Calculated properties

tetragonal FeTe (P4/nmm) / optB86b-vdW / computed bandgap 0.0 eV
TiSi2(021) [Cmcm]/NiSb2(010) [Pnnm] junction / r2SCAN+rVV10 / W_sep 1.61 J m-2 / shortest interatomic distance across the interface 2.29 Å / contact potential difference Φ(TiSi2) − Φ(NiSb2) 0.220 eV
C14H13CuN5O2 (P-1) / r2SCAN+rVV10 / mean net atomic charge of Cu from Bader analysis 1.10 e / mean net atomic charge of C from Bader analysis 0.26 e / mean net atomic charge of O from Bader analysis -1.17 e / mean net atomic charge of N from Bader analysis -0.66 e / mean net atomic charge of H from Bader analysis 0.07 e
Zn4PF5 (P2), no spin / r2SCAN+rVV10 / atomic volume 13 A^3/atom
α-GaN, Li-Cd pair (Li_i–Cd_Ga) / HSE06 / pairing energy (Cd_Ga^0 + Li_i^+ -> (Cd_Ga-Li_i)^+, > 0 is attractive) 0.16 eV / pairing energy (Cd_Ga^- + Li_i^+ -> (Cd_Ga-Li_i)^0, > 0 is attractive) 0.61 eV
sapphire (Al2O3), P at an interstitial site (P_i) / r2SCAN with HSE06 band edges / number of unpaired electrons (q = +5) 0.00 / number of unpaired electrons (q = +4) 1 / number of unpaired electrons (q = +3) 0.00 / number of unpaired electrons (q = +1) 0.00 / number of unpaired electrons (q = -1) 0.00 / number of unpaired electrons (q = -3) 0.00
R-3c Ni3C(11-23) on Pnnm FeAs2(010) / r2SCAN+rVV10 / shortest interatomic distance across the interface 2.18 Å / interface dipole 0.19 eV
PdRbCsH2 (R3m) / r2SCAN + SOC / hole-band spin splitting 47 meV / spin splitting of the conduction band 5 meV
TiInS2 (C2/m) / r²SCAN / Ti–S nearest-neighbor distance 2.43 Å / In–S nearest-neighbor distance 3.19 Å
C12H16N2O4 (P-1) / r2SCAN+rVV10 / electron effective mass mn* (density of states) 9.0 m₀ / effective density of states in the conduction band at 300 K 6.8e+20 per cm³ / energy separation to the next conduction band 0.16 eV / effective hole mass 6.2 m₀ / m*_DOS,h 6.4 m₀ / Nv at 300 K 4.1e+20 per cm³
Ta4ThO12 (I4/mmm) / r²SCAN / Ta–O nearest-neighbor distance 1.95 Å / Th–O nearest-neighbor distance 2.48 Å
RhRu3Ca2Si4 (P-4m2) / r²SCAN / Ru–Si nearest-neighbor distance 2.36 Å / Rh–Si nearest-neighbor distance 2.37 Å / Ca–Ru nearest-neighbor distance 3.18 Å
Pt2Ni3Fe4 (Imm2) / r²SCAN / net magnetic moment μ 1.7 μB/atom
AlVMn2 (P4/mmm) / r²SCAN / real part of the dielectric function at 633 nm 6.7 / dielectric loss factor ε″ at 633 nm wavelength 16
Cu3Pd2La (Cmmm) / r²SCAN / interband ε2 at 0.5 eV 51 / interband ε2 at 0.75 eV 53 / interband ε2 at 1 eV 26 / interband ε2 at 1.25 eV 24 / interband ε2 at 1.5 eV 24 / interband ε2 at 2 eV 23
ThSn2O6 (C2/m) / HSE06 / computed minimum direct energy gap 4.65 eV / crystal density 7.26 g/cm3 / E_compound − E_competing phases 68 meV/atom